First-principles data

| crystal | symmetry | theory | result |
|---|---|---|---|
| BaCaFe$_{4}$O$_{7}$ | No. 9 | r²SCAN+U | volume of the conventional unit cell (52 atoms) 729.0 Å³ |
| TaSTe | No. 216 | DFT (PBE) | volume of the conventional unit cell 1203 Å³; number of atoms in the cell 48; volume per atom 25.07 Å³ |
| Cd2Fe3Ge | R-3m | PET-OMat-S (machine-learned potential) | volume of the conventional unit cell (hexagonal axes) 274.2 Å³; number of atoms in the cell 18 |
| Cu$_{3}$P | No. 221 | revTPSS | volume of the conventional unit cell 81.28 Å³; number of formula units Z 1 |
| Sb$_{3}$AsS$_{2}$Se$_{4}$ | No. 8 | HSE06+D3(BJ) | volume of the conventional unit cell (Z = 2) 474.9 Å³ |
| NbO$_{2}$I | No. 40 | r²SCAN+rVV10 | volume of the conventional unit cell (16 atoms) 309.0 Å³ |
| Sr2RuN2 | I4/mmm | DFT (r2SCAN) | volume of the conventional unit cell 192.4 Å³; number of atoms in the cell 10 |
| LiTlO$_{2}$ | No. 26 | DFT (r2SCAN) | volume of the conventional unit cell 108.0 Å³; number of atoms in the cell 8 |
| ScO$_{2}$ | No. 225 | DFT (PBEsol) | volume of the conventional unit cell (Z = 4) 127.0 Å³ |
| dyscrasite (Ag$_{3}$Sb) | No. 25 | DFT (r2SCAN) | volume of the conventional unit cell 78.84 Å³; number of atoms in the cell 4 |
| Al$_{3}$As$_{2}$Sb | No. 119 | DFT (PBE) | volume of the conventional unit cell 307.9 Å³; number of atoms in the cell 12 |
| La$_{3}$Ni$_{2}$Ge$_{2}$ | No. 71 | DFT (PBEsol) | volume of the conventional unit cell 318.6 Å³; number of formula units Z 2 |
| NiAs-type PtBi | - | DFT (r2SCAN) | volume of the conventional unit cell 92.30 Å³; number of atoms in the cell 4 |
| Mo9Ge | P21/m | DFT (PBEsol) | volume of the conventional unit cell (Z = 2) 303.6 Å³ |
| Li$_{2}$NaInCl$_{6}$ | No. 146 | DFT (PBEsol) | volume of the conventional unit cell (hexagonal axes, Z = 3) 649.8 Å³ |
| HgSn$_{10}$As$_{30}$ | No. 166 | r²SCAN+rVV10 | volume of the conventional unit cell (hexagonal axes, 123 atoms) 3038 Å³ |
| NaAsS$_{2}$ | No. 14 | DFT (PBEsol) | volume of the conventional unit cell (Z = 4) 363.8 Å³ |
| Pb$_{2}$CdO$_{2}$ICl | No. 8 | optPBE-vdW | volume of the conventional unit cell (14 atoms) 353.8 Å³; volume per atom 25.27 Å³ |
| TiSn3S8 | Pm | DFT-LDA | volume of the conventional unit cell (12 atoms) 247.3 Å³; volume per atom 20.61 Å³ |
| L12 ZrRh$_{3}$ | - | HSE03 | volume of the conventional unit cell (Z = 1) 59.99 Å³ |
| SnGeSe$_{2}$ | No. 26 | r²SCAN+rVV10 | volume of the conventional unit cell 202.4 Å³; number of formula units Z 2 |
| Hf$_{3}$S$_{3}$Se$_{2}$Te | No. 146 | HSE06+D3(BJ) | volume of the conventional unit cell (hexagonal axes) 632.2 Å³; number of atoms in the cell 27 |
| Sr$_{3}$Zr$_{2}$O$_{7}$ | No. 68 | r²SCAN+rVV10 | volume of the conventional unit cell (Z = 4) 702.7 Å³; volume per atom 14.64 Å³ |
| InGa$_{3}$N$_{4}$ | No. 38 | PET-OMat-S+D3(BJ) (machine-learned potential) | volume of the conventional unit cell 200.7 Å³; number of formula units Z 2; volume per atom 12.54 Å³ |
| SrMgGe$_{2}$ | No. 62 | DFT (r2SCAN) | volume of the conventional unit cell (16 atoms) 384.2 Å³; volume per atom 24.01 Å³ |
| SiCO$_{4}$ | No. 65 | DFT-LDA | volume of the conventional unit cell 84.11 Å³; number of atoms in the cell 12; volume per atom 7.009 Å³ |
| Cs$_{2}$CaCl$_{4}$ | No. 139 | DFT-LDA | volume of the conventional unit cell (14 atoms) 454.1 Å³; volume per atom 32.44 Å³ |
| Zn$_{2}$PCl | No. 156 | PBEsol+D3(BJ) | volume of the conventional unit cell (4 atoms) 84.80 Å³ |
| Ba$_{3}$ZrSn$_{2}$O$_{9}$ | No. 164 | DFT (PBEsol) | volume of the conventional unit cell 214.7 Å³; number of atoms in the cell 15 |
| ScBN2 | P3m1 | DFT (r2SCAN) | volume of the conventional unit cell 40.70 Å³; number of formula units Z 1 |
| HfTa$_{2}$Si$_{2}$ | No. 127 | DFT (PBEsol) | volume of the conventional unit cell 160.3 Å³; number of atoms in the cell 10; volume per atom 16.03 Å³ |
| ZnScNb2N5 | R-3m | DFT (r2SCAN) | volume of the conventional unit cell (hexagonal axes) 2555 Å³; number of atoms in the cell 216; volume per atom 11.83 Å³ |